1. Ca3InCrO6 in R-3c: PBE+U total magnetization 0.00 μB per formula unit
2. HfVMnSi2 in C2/m: DFT-r2SCAN (remark: another spin order may be lower) magnetic moment per formula unit 1.54 μB
3. MnCoNi6 in Pmm2: AM05 (remark: another spin order may be lower) total spin moment 8.67 μB per formula unit
4. TiRh3Al2 in Cmmm: r2SCAN-L total magnetic moment per formula unit 0.00 μB
5. ZrRuN2 in P4/mmm: DFT-PBEsol magnetic moment 0.47 μB/formula unit
6. MnNi7 in Fm-3m: DFT-r2SCAN total spin moment 8.49 μB per formula unit
7. LiCr3O6 in P2: PBE+U (remark: another spin order may be lower) net magnetisation per formula unit 7.0 μ_B
8. Ba3CoNb2O9 in P-3m1: DFT-r2SCAN magnetic moment 0.00 μB/formula unit
9. Li4Sc2O5 in R3m: DFT-r2SCAN net magnetic moment 0.00 μB per formula unit
10. Pr7O8Te2 in R-3m: r2SCAN+D4 (remark: 4f moments left out; the magnetic order is undecided) total spin moment per formula unit 0.22 μB
11. orthorhombic YNiO3 perovskite: PBE+U magnetic moment 1.0 μB/formula unit
12. Ti5Tl3 in Cmmm: DFT-r2SCAN (remark: another spin order may be lower) total magnetic moment 1.19 μB/formula unit
13. BaHgTiSe4 in Ama2: DFT-r2SCAN net moment per formula unit 0.00 μB
14. LiMgAuSn in F-43m: r2SCAN+rVV10 magnetic moment 0.00 μB per formula unit
15. TiFe4Co2Al2Si3 in P-3m1: DFT-r2SCAN magnetic moment 0.00 μB per formula unit
16. CoRuCuAl in I-4m2: DFT-PBEsol (remark: another spin order may be lower) total magnetic moment 1.66 μB/formula unit